DFT results

r2SCAN+U+rVV10 gives TlCdFe2Br8 (thallium cadmium iron bromide) [P1, #1] an electron DOS mass mde of 8.3 m0, an effective conduction band density of states (300 K) of 6e+20 per cm³, a CB1–CB2 separation within the CBM spin channel of 0.02 eV, a mh* of 42 m0, a density of states effective mass of holes of 11 m0 and a valence band effective density of states Nv at 300 K of 8.9e+20 per cm³.
r2SCAN+rVV10 gives Tl2PaI2Cl4 [C2/m, #12] an electron DOS mass mde of 9.3 m0, an effective conduction band density of states (300 K) of 7.1e+20 per cm³, a CB1–CB2 separation within the CBM spin channel of 0.04 eV, a ΔE from CBM to opposite-spin CBM of 0.43 eV, a density of states effective mass of holes of 16 m0 and a valence band effective density of states Nv at 300 K of 1.6e+21 per cm³.
r2SCAN predicts that Fr2K4Zn2O5 (francium potassium zinc oxide) [C2/m, #12] has an electron DOS mass mde of 0.38 m0, an effective conduction band density of states (300 K) of 5.8e+18 per cm³, an energy difference between the first and second conduction bands of 1.92 eV, a mh* of 32 m0, a density of states effective mass of holes of 21 m0 and a valence band effective density of states Nv at 300 K of 2.5e+21 per cm³.
r2SCAN+rVV10 gives Cs2CePm2Se6 (cesium cerium promethium selenide) [C2/m, #12] an electron DOS mass mde of 32 m0, an effective conduction band density of states (300 K) of 4.4e+21 per cm³, an energy difference between the first and second conduction bands of 0.16 eV, a mh* of 1.6 m0, a density of states effective mass of holes of 4.5 m0 and a valence band effective density of states Nv at 300 K of 2.4e+20 per cm³.
r2SCAN+rVV10 predicts that C5H8Cu2N4 [Pna21, #33] has an electron DOS mass mde of 0.97 m0, an effective conduction band density of states (300 K) of 2.4e+19 per cm³, an energy difference between the first and second conduction bands of 0.16 eV, a mh* of 4.5 m0, a density of states effective mass of holes of 6.8 m0 and a valence band effective density of states Nv at 300 K of 4.4e+20 per cm³.
r2SCAN predicts that Rb2Cu2US4 (rubidium copper uranium sulfide) [C2/m, #12] has an electron DOS mass mde of 9.8 m0, an effective conduction band density of states (300 K) of 7.7e+20 per cm³, a CB1–CB2 separation within the CBM spin channel of 0.15 eV, a mh* of 2.0 m0, a density of states effective mass of holes of 5.2 m0 and a valence band effective density of states Nv at 300 K of 3e+20 per cm³.
r2SCAN+rVV10 predicts that elemental selenium (Se) [C2221, #20] has an electron DOS mass mde of 2.3 m0, an effective conduction band density of states (300 K) of 8.6e+19 per cm³, an energy difference between the first and second conduction bands of 0.04 eV, a mh* of 0.99 m0, a density of states effective mass of holes of 2.2 m0 and a valence band effective density of states Nv at 300 K of 8.1e+19 per cm³. Experiment gives Se (trigonal, P3121) a hole mass of 1.4 m_e (density-of-states).
r2SCAN gives Pm6ZnSi2S14 [P3, #143] an electron DOS mass mde of 1.3 m0, an effective conduction band density of states (300 K) of 3.7e+19 per cm³, an energy difference between the first and second conduction bands of 0.52 eV, a mh* of 3.0 m0, a density of states effective mass of holes of 5.7 m0 and a valence band effective density of states Nv at 300 K of 3.4e+20 per cm³.
r2SCAN predicts that LaBiO3 (lanthanum bismuth oxide) [P21/m, #11] has an electron DOS mass mde of 2.5 m0, an effective conduction band density of states (300 K) of 9.8e+19 per cm³, an energy difference between the first and second conduction bands of 0.26 eV, a mh* of 3.5 m0, a density of states effective mass of holes of 5.8 m0 and a valence band effective density of states Nv at 300 K of 3.5e+20 per cm³.
r2SCAN+rVV10 predicts that AgTcH2Cl8 [P-1, #2] has an electron DOS mass mde of 3.6 m0, an effective conduction band density of states (300 K) of 1.7e+20 per cm³, a CB1–CB2 separation within the CBM spin channel of 1.37 eV, a mh* of 4.0 m0, a density of states effective mass of holes of 4.5 m0 and a valence band effective density of states Nv at 300 K of 2.4e+20 per cm³.
r2SCAN predicts that LiPbVO5 [C2/c] has an electron DOS mass mde of 1.2 m0, an effective conduction band density of states (300 K) of 3.1e+19 per cm³, an energy difference between the first and second conduction bands of 1.74 eV, a mh* of 5.9 m0, a density of states effective mass of holes of 9.0 m0 and a valence band effective density of states Nv at 300 K of 6.7e+20 per cm³.
r2SCAN+rVV10 predicts that LiSrPuCl6 (lithium strontium plutonium chloride) [P-31c, #163] has an electron DOS mass mde of 20 m0, an effective conduction band density of states (300 K) of 2.2e+21 per cm³, a CB1–CB2 separation within the CBM spin channel of 0.00 eV, a ΔE from CBM to opposite-spin CBM of 1.63 eV, a density of states effective mass of holes of 26 m0 and a valence band effective density of states Nv at 300 K of 3.3e+21 per cm³.
r2SCAN+rVV10 predicts that Ba4BiAsO [I4mm, #107] has an electron DOS mass mde of 0.32 m0, an effective conduction band density of states (300 K) of 4.6e+18 per cm³, an energy difference between the first and second conduction bands of 0.34 eV, a mh* of 0.36 m0, a density of states effective mass of holes of 0.84 m0 and a valence band effective density of states Nv at 300 K of 1.9e+19 per cm³.
r2SCAN+rVV10 gives TlYZnSe3 (thallium yttrium zinc selenide) [Cmcm, #63] an electron DOS mass mde of 2.0 m0, an effective conduction band density of states (300 K) of 7.3e+19 per cm³, an energy difference between the first and second conduction bands of 0.00 eV, a mh* of 0.77 m0, a density of states effective mass of holes of 1.3 m0 and a valence band effective density of states Nv at 300 K of 3.5e+19 per cm³.
r2SCAN+rVV10 predicts that SrCa2Po3 [Immm, #71] has an electron DOS mass mde of 0.90 m0, an effective conduction band density of states (300 K) of 2.1e+19 per cm³, an energy difference between the first and second conduction bands of 0.42 eV, a mh* of 0.55 m0, a density of states effective mass of holes of 0.85 m0 and a valence band effective density of states Nv at 300 K of 2e+19 per cm³.
r2SCAN gives RbZn2(BO3)Cl2 [R32, #155] an electron DOS mass mde of 0.50 m0, an effective conduction band density of states (300 K) of 8.8e+18 per cm³, an energy difference between the first and second conduction bands of 2.43 eV, a mh* of 2.2 m0, a density of states effective mass of holes of 5.7 m0 and a valence band effective density of states Nv at 300 K of 3.4e+20 per cm³.
r2SCAN+rVV10 gives C6H12N2O4 [P21, #4] an electron DOS mass mde of 3.8 m0, an effective conduction band density of states (300 K) of 1.8e+20 per cm³, an energy difference between the first and second conduction bands of 0.00 eV, a mh* of 12 m0, a density of states effective mass of holes of 13 m0 and a valence band effective density of states Nv at 300 K of 1.2e+21 per cm³.
r2SCAN+rVV10 predicts that Sr2ZnSbN [P21/m, #11] has an electron DOS mass mde of 2.1 m0, an effective conduction band density of states (300 K) of 7.6e+19 per cm³, an energy difference between the first and second conduction bands of 0.00 eV, a mh* of 0.24 m0, a density of states effective mass of holes of 0.47 m0 and a valence band effective density of states Nv at 300 K of 8.1e+18 per cm³.
r2SCAN+U gives Cr6(P3O10)(P2O7)2 [P21/m] an electron DOS mass mde of 14 m0, an effective conduction band density of states (300 K) of 1.3e+21 per cm³, a CB1–CB2 separation within the CBM spin channel of 0.00 eV, a density of states effective mass of holes of 14 m0, a valence band effective density of states Nv at 300 K of 1.4e+21 per cm³ and an E(VB) − E(VB−1) in the spin channel of the valence-band maximum of 0.00 eV.
r2SCAN predicts that K2ZrF6 [C2/c] has an electron DOS mass mde of 10 m0, an effective conduction band density of states (300 K) of 8.5e+20 per cm³, an energy difference between the first and second conduction bands of 0.21 eV, a mh* of 13 m0, a density of states effective mass of holes of 16 m0 and a valence band effective density of states Nv at 300 K of 1.5e+21 per cm³.
r2SCAN+U gives Mg6ZnMnO8 [P4/mmm] an electron DOS mass mde of 0.35 m0, an effective conduction band density of states (300 K) of 5.2e+18 per cm³, a CB1–CB2 separation within the CBM spin channel of 1.92 eV, a mh* of 2.5 m0, a density of states effective mass of holes of 7.4 m0 and a valence band effective density of states Nv at 300 K of 5.1e+20 per cm³.
r2SCAN+U gives CaTi2O4-type ferrous chromite an electron DOS mass mde of 2.8 m0, an effective conduction band density of states (300 K) of 1.2e+20 per cm³, a CB1–CB2 separation within the CBM spin channel of 0.06 eV, a mh* of 7.4 m0, a density of states effective mass of holes of 11 m0 and a valence band effective density of states Nv at 300 K of 9e+20 per cm³.
r2SCAN+rVV10 gives (NH4)2MoS4 [Pnma, #62] an electron DOS mass mde of 1.2 m0, an effective conduction band density of states (300 K) of 3.3e+19 per cm³, an energy difference between the first and second conduction bands of 0.15 eV, a mh* of 2.0 m0, a density of states effective mass of holes of 3.2 m0 and a valence band effective density of states Nv at 300 K of 1.4e+20 per cm³.
r2SCAN predicts that Ca2Nb2O7 [P-1] has an electron DOS mass mde of 14 m0, an effective conduction band density of states (300 K) of 1.3e+21 per cm³, an energy difference between the first and second conduction bands of 0.00 eV, a mh* of 27 m0, a density of states effective mass of holes of 14 m0 and a valence band effective density of states Nv at 300 K of 1.3e+21 per cm³.
r2SCAN+U+rVV10 gives CsTiBr3 (cesium titanium bromide) [C2/m, #12] an electron DOS mass mde of 14 m0, an effective conduction band density of states (300 K) of 1.3e+21 per cm³, a CB1–CB2 separation within the CBM spin channel of 0.00 eV, a mh* of 14 m0, a density of states effective mass of holes of 10 m0 and a valence band effective density of states Nv at 300 K of 8e+20 per cm³.
r2SCAN predicts that Li4Pu3SbS8 [R-3m, #166] has an electron DOS mass mde of 15 m0, an effective conduction band density of states (300 K) of 1.4e+21 per cm³, a CB1–CB2 separation within the CBM spin channel of 0.00 eV, a ΔE from CBM to opposite-spin CBM of 0.53 eV, a mh* of 38 m0 and a density of states effective mass of holes of 14 m0.
r2SCAN+rVV10 predicts that C14H19BF2O3 [P-1, #2] has an electron DOS mass mde of 12 m0, an effective conduction band density of states (300 K) of 1.1e+21 per cm³, an energy difference between the first and second conduction bands of 0.02 eV, a mh* of 11 m0, a density of states effective mass of holes of 9.2 m0 and a valence band effective density of states Nv at 300 K of 7e+20 per cm³.
r2SCAN predicts that Ag2GeO3 [Cmc21] has an electron DOS mass mde of 0.34 m0, an effective conduction band density of states (300 K) of 5e+18 per cm³, an energy difference between the first and second conduction bands of 4.27 eV, a mh* of 2.5 m0, a density of states effective mass of holes of 3.8 m0 and a valence band effective density of states Nv at 300 K of 1.9e+20 per cm³.
r2SCAN+rVV10 gives ZrF4·3H2O [P21/c, #14] an electron DOS mass mde of 12 m0, an effective conduction band density of states (300 K) of 1.1e+21 per cm³, an energy difference between the first and second conduction bands of 0.00 eV, a mh* of 27 m0, a density of states effective mass of holes of 18 m0 and a valence band effective density of states Nv at 300 K of 1.9e+21 per cm³.
r2SCAN predicts that K6LiFe24S26Cl [Pmm2] has an electron DOS mass mde of 4.7 m0, an effective conduction band density of states (300 K) of 2.5e+20 per cm³, a CB1–CB2 separation within the CBM spin channel of 0.00 eV, a ΔE from CBM to opposite-spin CBM of 0.02 eV, a mh* of 36 m0 and a density of states effective mass of holes of 8.4 m0.
r2SCAN gives half-Heusler VCoGe an electron DOS mass mde of 1.2 m0, an effective conduction band density of states (300 K) of 3.2e+19 per cm³, an energy difference between the first and second conduction bands of 0.27 eV, a mh* of 1.5 m0, a density of states effective mass of holes of 6.4 m0 and a valence band effective density of states Nv at 300 K of 4.1e+20 per cm³.
r2SCAN+rVV10 predicts that C11H17N5O [P-1, #2] has an electron DOS mass mde of 16 m0, an effective conduction band density of states (300 K) of 1.6e+21 per cm³, an energy difference between the first and second conduction bands of 0.10 eV, a mh* of 14 m0, a density of states effective mass of holes of 10 m0 and a valence band effective density of states Nv at 300 K of 8.2e+20 per cm³.